First-principles data

compound	space group	case	theory	remark	result
Ag3TiAl4	P4/mmm	on the lattice of Ag3CoAl4	PBEsol+DMFT	-	electronic heat capacity coefficient γ 6.096 mJ/(mol K²)
CoNi2	Immm	-	DFT (r2SCAN)	-	vibrational entropy (50 K) 3.0 J/(mol K); vibrational entropy (100 K) 18.3 J/(mol K); vibrational entropy (200 K) 53.7 J/(mol K); vibrational entropy (298 K) 79.8 J/(mol K); vibrational entropy (600 K) 129.6 J/(mol K); vibrational entropy (1000 K) 167.4 J/(mol K)
Zn5Pt6Hf	Cmmm, No. 65	-	DFT (r2SCAN)	-	energy above hull 7 meV/atom; cohesive energy 4.73 eV/atom; states at Fermi level 0.19 per eV per atom; unenhanced Sommerfeld coefficient 5.4 mJ/(mol K²); density 15.68 g/cm³; formation energy with spin-orbit coupling -0.717 eV/atom
Be2Ir2CoFeSi2	P-4m2, No. 115	-	DFT (r2SCAN)	-	energy above hull 9 meV/atom; cohesive energy 5.63 eV/atom; states at Fermi level 0.17 per eV per atom; unenhanced Sommerfeld coefficient 3.28 mJ/(mol K²); density 11.12 g/cm³; formation energy with spin-orbit coupling -0.553 eV/atom
Co3Se8	R-3, No. 148	-	DFT (r2SCAN)	-	energy above hull 11 meV/atom; cohesive energy 3.39 eV/atom; states at Fermi level 0.14 per eV per atom; unenhanced Sommerfeld coefficient 3.5 mJ/(mol K²); density 6.73 g/cm³
BaPdGaAl	R3m	-	DFT (r2SCAN)	-	energy above hull 93 meV/atom; cohesive energy 3.76 eV/atom; states at Fermi level 0.61 per eV per atom; unenhanced Sommerfeld coefficient 5.72 mJ/(mol K²); density 5.67 g/cm³
W2Co3Rh3	P-6m2	-	DFT (r2SCAN)	-	energy above hull 86 meV/atom; cohesive energy 5.87 eV/atom; states at Fermi level 0.56 per eV per atom; unenhanced Sommerfeld coefficient 10.56 mJ/(mol K²); density 13.59 g/cm³; formation energy with spin-orbit coupling -0.055 eV/atom
Li2SnF6	P42/mnm	-	DFT (r2SCAN)	-	isochoric heat capacity (50 K) 28.8 J/(mol K); isochoric heat capacity (100 K) 81.9 J/(mol K); isochoric heat capacity (200 K) 152.1 J/(mol K); isochoric heat capacity (298 K) 183.6 J/(mol K); isochoric heat capacity (600 K) 212.4 J/(mol K); isochoric heat capacity (1000 K) 220.5 J/(mol K)
CoNi4La	Cmmm, No. 65	-	PBEsol+DMFT	-	electronic heat capacity coefficient γ 63.30 mJ/(mol K²)
TiFeNiAl	F-43m	+4.5% biaxial strain in the (001) plane	PBEsol+DMFT	-	electronic heat capacity coefficient γ 10.952 mJ/(mol K²)
Ga8SbAs7	F-43m	-	DFT (r2SCAN)	-	isochoric heat capacity (50 K) 110 J/(mol K); isochoric heat capacity (100 K) 240 J/(mol K); isochoric heat capacity (200 K) 344 J/(mol K); isochoric heat capacity (298 K) 373 J/(mol K); isochoric heat capacity (600 K) 392 J/(mol K); isochoric heat capacity (1000 K) 397 J/(mol K)
ordered CoGa0.5Al0.5	Fm-3m, No. 225	-	PET-OMAD-S (machine-learned potential)	-	lowest optical phonon at the zone centre (negative if imaginary) 225.4 cm⁻¹; mean linear thermal expansion coefficient at 300 K 10.80 10⁻⁶/K; mean Grüneisen parameter at 300 K 1.801; heat capacity at constant pressure at 300 K 45.46 J/(mol K); entropy at 298.15 K 49.88 J/(mol K)
Cu2LuLaO6	R32, No. 155	-	PBEsol+DMFT	-	electronic heat capacity coefficient γ 5.66 mJ/(mol K²)
MnV2Si6	C222, No. 21	-	PBEsol+DMFT	-	electronic heat capacity coefficient γ 20.439 mJ/(mol K²)
cubic perovskite NbBaO3	-	at 10 GPa	PET-OMAD-S (machine-learned potential)	-	lowest optical phonon at the zone centre (negative if imaginary) 150.4 cm⁻¹; mean linear thermal expansion coefficient at 300 K 5.675 10⁻⁶/K; mean Grüneisen parameter at 300 K 1.488; heat capacity at constant pressure at 300 K 100.20 J/(mol K); entropy at 298.15 K 104.15 J/(mol K)
AuCsC2	P4/mmm, No. 123	-	DFT (r2SCAN)	-	isochoric heat capacity (50 K) 40.8 J/(mol K); isochoric heat capacity (100 K) 54.8 J/(mol K); isochoric heat capacity (200 K) 71.6 J/(mol K); isochoric heat capacity (298 K) 80.0 J/(mol K); isochoric heat capacity (600 K) 89.6 J/(mol K); isochoric heat capacity (1000 K) 94.4 J/(mol K)
La3Ir4Ga2	C2/m	-	DFT (r2SCAN)	-	energy above hull 78 meV/atom; cohesive energy 5.86 eV/atom; states at Fermi level 0.58 per eV per atom; unenhanced Sommerfeld coefficient 12.33 mJ/(mol K²); density 11.36 g/cm³; formation energy with spin-orbit coupling -0.738 eV/atom
TaV	P4/nmm, No. 129	cell parameters taken from VW	PBEsol+DMFT	-	electronic heat capacity coefficient γ 8.074 mJ/(mol K²)
Al3BP4	P-4m2, No. 115	-	DFT (PBEsol)	-	lowest optical phonon at the zone centre (negative if imaginary) 104.9 cm⁻¹; mean linear thermal expansion coefficient at 300 K 3.188 10⁻⁶/K; mean Grüneisen parameter at 300 K 0.515; heat capacity at constant pressure at 300 K 158.88 J/(mol K); entropy at 298.15 K 153.76 J/(mol K)
TiScP2	R-3m, No. 166	at 20 GPa	PBEsol+DMFT	-	electronic heat capacity coefficient γ 4.904 mJ/(mol K²)
AuPd5Ba12	C2/m, No. 12	-	r2SCAN+rVV10	-	energy above hull 5 meV/atom; cohesive energy 3.36 eV/atom; states at Fermi level 0.58 per eV per atom; unenhanced Sommerfeld coefficient 24.8 mJ/(mol K²); density 4.81 g/cm³; formation energy with spin-orbit coupling -0.426 eV/atom
MoRbTeO6	P-31m, No. 162	-	PBEsol+DMFT	-	electronic heat capacity coefficient γ 16.902 mJ/(mol K²)
SnCrEu2O6	Fm-3m, No. 225	-	r2SCAN+U	-	energy above hull 72 meV/atom; states at Fermi level 0.91 per eV per atom; unenhanced Sommerfeld coefficient 21.5 mJ/(mol K²); density 7.70 g/cm³; formation energy with spin-orbit coupling -2.674 eV/atom
B2AsP	P-4m2, No. 115	-	DFT (r2SCAN)	-	lowest optical phonon at the zone centre (negative if imaginary) 261.0 cm⁻¹; mean linear thermal expansion coefficient at 300 K 3.471 10⁻⁶/K; thermal expansion coefficient across the c axis at 300 K 3.407 10⁻⁶/K; thermal expansion coefficient along the c axis at 300 K 3.599 10⁻⁶/K; mean Grüneisen parameter at 300 K 0.783; heat capacity at constant pressure at 300 K 63.36 J/(mol K)
AlGa2PN2	Imm2, No. 44	-	DFT (PBEsol)	-	lowest optical phonon at the zone centre (negative if imaginary) 128.8 cm⁻¹; mean linear thermal expansion coefficient at 300 K 4.141 10⁻⁶/K; mean Grüneisen parameter at 300 K 0.748; heat capacity at constant pressure at 300 K 115.44 J/(mol K); entropy at 298.15 K 114.72 J/(mol K)
Fe8VHf3	R3m, No. 160	-	DFT (r2SCAN)	-	energy above hull 42 meV/atom; cohesive energy 5.27 eV/atom; states at Fermi level 0.68 per eV per atom; unenhanced Sommerfeld coefficient 19.3 mJ/(mol K²); density 10.16 g/cm³; formation energy with spin-orbit coupling -0.185 eV/atom
CoIn2Cu	P4/mmm	-	PBEsol+DMFT	not the ground state	electronic heat capacity coefficient γ 16.764 mJ/(mol K²)
Nb2Mg3O8	C2/m, No. 12	-	r2SCAN, quasi-harmonic to first order, at constant pressure, with the electrons' part, if any	-	heat capacity at constant pressure at 300 K by r2SCAN 242 J/(mol K)
Ca2MgPt4Sn3	P-4m2	-	DFT (r2SCAN)	-	energy above hull 74 meV/atom; cohesive energy 4.67 eV/atom; states at Fermi level 0.51 per eV per atom; unenhanced Sommerfeld coefficient 12.0 mJ/(mol K²); density 9.45 g/cm³; formation energy with spin-orbit coupling -0.800 eV/atom
holmium dititanate pyrochlore (Ho2Ti2O7)	-	-	r2SCAN, harmonic, at constant volume	-	harmonic heat capacity at 298 K by r2SCAN 213 J/(mol K)
ErPO4	I41/amd	-	DFT (r2SCAN)	-	vibrational entropy (50 K) 5.4 J/(mol K); vibrational entropy (100 K) 22.8 J/(mol K); vibrational entropy (200 K) 63.0 J/(mol K); vibrational entropy (298 K) 97.8 J/(mol K); vibrational entropy (600 K) 178.8 J/(mol K); vibrational entropy (1000 K) 248.4 J/(mol K)
GaFeSi	F-43m, No. 216	-	PBEsol+DMFT	-	electronic heat capacity coefficient γ 7.338 mJ/(mol K²)